## InAl$_{3}$N$_{4}$ [R3m]
PBEsol on HSE06 bands + SOC results
electron mobility averaged over all directions at 300 K: 619.1 cm2/V·s
electron mobility (⊥ c, 300 K): 572.4 cm2/V·s
electron mobility parallel to c at 300 K: 712.4 cm2/V·s
electron mobility μ$_{n}$ (avg. in strained plane, T = 300 K): 572.4 cm2/V·s
μ$_{e}$,⊥(300 K) along the strain-plane normal: 712.4 cm2/V·s
directionally averaged hole mobility at 300 K: 26.21 cm2/V·s

## β-Mn$_{3}$Al$_{9}$Si, Al(2p) photoemission peak, reference: aluminium, in space group 225
r²SCAN results
BE relative to E$_{F}$: 72.55 eV
XPS chemical shift: -0.15 eV
initial-state contribution to the core-level shift: -0.33 eV
final-state part of the XPS binding energy shift: 0.18 eV

## Rb$_{4}$U$_{3}$O$_{10}$ [Cmmm]
r2SCAN+U results
total magnetic moment per atom: 0.06 μ_B/atom

## trinickel silicide [Pm$\bar{3}$m]
r²SCAN results
volume per atom: 10.4 Å³/atom

## Zr$_{2}$CuAs$_{4}$ [P$\bar{4}$m2], +0.75% biaxial strain in the (001) plane
MACE-MPA-0 (machine-learned potential) results
lowest Γ-point phonon frequency excluding acoustic modes (imaginary reported as negative): 83.12 1/cm

## ZrV$_{3}$In$_{2}$C$_{2}$ [P3m1]
PBEsol results
remark: without LO-TO splitting
maximum zone-center phonon frequency (no LO-TO splitting): 681 1/cm

## LaSnSb$_{3}$ [Pbcm]
r2SCAN+rVV10 results
n(Sn 5p) per atom summed over filled states: 2.1
n(Sb 5s) per atom summed over filled states: 1.7
band center ε_5s − E$_{F}$ of occupied Sb states: -9.18 eV
n(Sb 5p) per atom summed over filled states: 3.3
band center ε_5p − E$_{F}$ of occupied Sb states: -2.69 eV

## ZrRuNiSi2 [I-4m2]
r²SCAN results
DOS within ~0.2 eV of E$_{F}$: 0.439 states/eV per atom
free-carrier plasma energy averaged over all directions: 4.616 eV
ħω_p,ab: 3.975 eV
ħω_p,c: 5.686 eV
⟨ρλ⟩ (orientational average): 12.76 10⁻¹⁶ Ω m²
ρ$_{0λ}$ within the basal plane: 16.09 10⁻¹⁶ Ω m²